{"formula": "orthorhombic Y2Ni2Ga", "sg": "No. 71", "xc": "PET-OMat-S (machine-learned potential)", "volume per atom [Å3/atom]": 18.6}
{"formula": "Sc2GaO4", "sg": "P21/c", "xc": "r2SCAN", "crystallographic density Dx [g/cm^3]": 4.34, "E_hull (compound itself excluded from the hull) [meV per atom]": 81, "E_coh per atom [eV/atom]": 6.36}